With the study of adsorption in HSE06 (starting from r2SCAN+rVV10's structures), we obtain for Cs1 F6 U1(11-20) surface (R-3) an E_ads of CO (HSE06) of -0.08 eV.